compound	space group	system	method	lattice thermal conductivity κL [W/(m·K)]	lattice thermal conductivity κ_pure of isotopically pure material [W/(m·K)]	κL at 100 nm grain size [W/(m·K)]	phonon thermal diffusivity [mm²/s]	heat capacity at constant volume (Cv) [MJ/(m³ K)]	anharmonic linewidth/frequency (heat-capacity-weighted, %)
Ba3GaS4Cl	No. 62	at 300 K	r2SCAN+rVV10	0.81	0.82	0.67	0.57	1.42	4.0